First-principles data

[DFT (r2SCAN)] triclinic Nb₁₀Sr₃Ba₂O₃₀ (P1): unit cell volume = 628.6 Å³, number of atoms in the cell = 45
[DFT (PBEsol)] monoclinic Co₇Pt₃Fe₂ (C2/m): unit cell volume = 285.0 Å³, number of atoms in the cell = 24
[rSCAN] Bi2Sb4O8BrCl (I4/mmm): unit cell volume = 532.1 Å³, number of atoms in the cell = 32
[DFT (r2SCAN)] orthorhombic BeRu₂Dy₂ (Immm): unit cell volume (10 atoms) = 178.8 Å³
[r2SCAN+D3(BJ)-ATM+SOC] hexagonal MoZrSi (P6̄2m): unit cell volume = 150.0 Å³, number of atoms in the cell = 9
[hybrid DFT (HSE06)] trigonal GaAl₃AsBi₃ (P3m1): unit cell volume = 237.7 Å³, number of formula units Z = 1, volume per atom = 29.72 Å³
[HSE06+D3] 4H-SnS2 (P63mc): unit cell volume (Z = 2) = 140.3 Å³
[DFT (r2SCAN)] monoclinic Ga₂Na₂O₃ (C2/m): unit cell volume (Z = 4) = 367.6 Å³
[DFT (r2SCAN)] CrFe14Ir (Cmmm): unit cell volume = 385.3 Å³, number of formula units Z = 2
[MACE-MPA-0 (machine-learned potential)] monoclinic NaP₂BiSe₆ (P2₁): unit cell volume (Z = 2) = 543.6 Å³
[DFT (r2SCAN)] hexagonal NbZnF₆ (P6₃/mmc): unit cell volume = 256.2 Å³, number of formula units Z = 2
[DFT (PBEsol)] CdZnSe2 (P3m1): unit cell volume = 100.9 Å³, number of formula units Z = 1
[DFT (r2SCAN)] rhombohedral ordered Hf₀.₅Zr₀.₅C (R3̄m): unit cell volume (hexagonal axes) = 153.3 Å³, number of atoms in the cell = 12, volume per atom = 12.78 Å³
[PBE+D3] A15 AuZr₃: unit cell volume (Z = 2) = 162.0 Å³
[DFT-LDA] cubic CuS (F4̄3m): unit cell volume (Z = 4) = 131.2 Å³
[PET-OMat-S (machine-learned potential)] hexagonal Ru₂Nb (P6₃/mmc): unit cell volume (Z = 2) = 91.41 Å³
[DFT (r2SCAN)] tetragonal Al₄Ni₁₅Ti (P4/mmm): unit cell volume = 220.8 Å³, number of formula units Z = 1
[PET-OMat-S (machine-learned potential)] rhombohedral RuV₂IrO₆ (R3): unit cell volume (hexagonal axes) = 321.1 Å³, number of atoms in the cell = 30
[r2SCAN+D3(BJ)-ATM] monoclinic NbTaAl₂O₈ (Cm): unit cell volume = 280.7 Å³, number of atoms in the cell = 24
[DFT-LDA] cubic ReO₃: unit cell volume = 50.73 Å³, number of formula units Z = 1, volume per atom = 12.68 Å³
[r2SCAN+rVV10] tetragonal ordered GeTe₀.₈Se₀.₂ (I4/mmm): unit cell volume = 507.2 Å³, number of atoms in the cell = 20
[DFT (r2SCAN)] CaPt3O7 (R-3): unit cell volume (hexagonal axes, Z = 6) = 939.8 Å³
[r2SCAN+rVV10] monoclinic Pu₂LiNa₃Se₆ (C2/m): unit cell volume = 595.4 Å³, number of formula units Z = 2
[DFT (PBEsol)] orthorhombic ordered Si₀.₅Ge₀.₅ (Pmma): unit cell volume (4 atoms) = 85.77 Å³